Computed values

| crystal | space group | functional | remark | result |
|---|---|---|---|---|
| Pt2Ir | #129 | r2SCAN+rVV10 | - | magnetic moment per formula unit 0.00 μB |
| PuGa | Pm-3m | v2-sregTM | another spin order may be lower | total spin moment per formula unit 5.40 μB |